1. diamond-cubic Ge, (Bi_Ge–F_i) defect complex: HSE (remark: shallow levels aren't counted) only stable charge state 0 e
2. rhombohedral Al6La2PtSi4 (R-3m): r²SCAN shear elastic modulus 50.3 GPa, Young's modulus 127 GPa, Poisson's ratio 0.26, density 4.60 g cm⁻³, bulk modulus B 87.7 GPa, universal anisotropy index (5G_V/G_R + K_V/K_R − 6) 0.32
3. monoclinic C16H18N2O3 (P2_1): HSE calculated minimum direct energy gap 4.27 eV, calculated band gap with SOC 4.27 eV
4. orthorhombic N2SnZn (Pna2_1): r2SCAN+rVV10 total magnetic moment per atom 0.00 μ_B/atom
5. monoclinic Br6InNa5 (C2/m): r2SCAN+rVV10 effective hole mass m_h parallel to [101] 1.1 m0, b-axis hole effective mass 6.6 m0, effective hole mass m_h parallel to [10−1] 19 m0
6. trigonal LuO6Rb3Sb2 (P-3m1): r²SCAN electron DOS mass m_de 1.3 m0, 300 K effective density of conduction-band states N_C 3.6e+19 per cm³, energy separation between the two lowest conduction bands 0.94 eV, effective hole mass 1.1 m0, DOS effective mass m*_DOS (holes) 1.0 m0, VB effective density of states at room temperature 2.7e+19 per cm³
7. cubic AsAuBa2 (Fm-3m): r2SCAN with spin–orbit coupling (remark: The undoped crystal's own electrons and holes change the coefficient by 10 μV/K or more up to 10¹⁸ per cm³ at 600 K and up to 10¹⁹ at 900 K, and the second set's often at heavier doping and lower temperature too. Those values hang on the gap, and on giving electrons and holes the same relaxation time. r2SCAN usually makes a gap too narrow. HSE06 gives these bands a gap of 0.86 eV) intrinsic conductivity per unit relaxation time (σ/τ) at T = 600 K 0.013 ×10¹⁸ per Ω m s, intrinsic conductivity per unit relaxation time (σ/τ) at T = 900 K 0.28 ×10¹⁸ per Ω m s
8. rhombohedral Ir2NiSc4Zn (R-3m): r²SCAN wavelength of the dip in R(λ) 450 nm, reflectance at the dip minimum 32 %
9. orthorhombic Ba5N6Si2 (P2_12_12_1): r²SCAN (remark: signs depend on the cell's orientation) lattice-mediated part of the Pockels coefficient r63 0.82 pm/V, lattice-mediated part of the Pockels coefficient r41 0.81 pm/V, lattice-mediated part of the Pockels coefficient r52 0.50 pm/V
10. monoclinic CaLa2Se4 (P2/m), 300 K: r2SCAN+rVV10 median mean free path of heat-carrying phonons 23 nm, κ-weighted median phonon speed 1.7 km/s, τ_median of heat-conducting phonons 13 ps
11. monoclinic Ca2HfN4Nb (P2/m): r²SCAN cell volume per atom 12.5 A^3/atom
12. LaNiGa2 (Cmmm), neutral La vacancy, La-rich: r²SCAN unrelaxed E_form 4.36 eV, total moment difference (final − initial) 0.0 μB
13. orthorhombic B2S4Sn (Cccm): r²SCAN mean Sn Bader volume 23.4 Å³, mean B Bader volume 3.7 Å³, mean S Bader volume 25.0 Å³
14. orthorhombic C8H12MnN2O4S (Pmc2_1): r2SCAN+rVV10 N 2p electron count per atom (filled states) 4.0, centre of gravity of the occupied N 2p states with respect to the top of the valence band -6.14 eV, H 1s electron count per atom (filled states) 0.6, centre of gravity of the occupied H 1s states with respect to the top of the valence band -6.52 eV, Mn 3d electron count per atom (filled states) 5.2, centre of gravity of the occupied Mn 3d states with respect to the top of the valence band -1.76 eV
15. hexagonal cadmium sulfide (0001)A/indium phosphide (111)B stack: r2SCAN+rVV10 with HSE06 band edges valence band offset of the film with respect to the substrate -0.555 eV, conduction band offset of the film with respect to the substrate 0.254 eV; vs lab value: the interface of CdS with InP: conduction band offset = 0.56 eV (in size, p-InP on N-CdS, C-V intercept); the interface of InP with CdS: valence band offset = 0.77 eV (InP's edge is the higher, (110) face, crystalline CdS on InP(110), photoemission)
16. cubic GaRu3 (Fm-3m): r2SCAN-L heat of formation 0.06 eV/atom